First-principles data

cubic spinel ZnIn2O4, missing O atom / r2SCAN with HSE06 band edges (remark: further charges may be stable) / FWHM at 300 K of the luminescence from hole capture by a centre of charge +1: 0.51 eV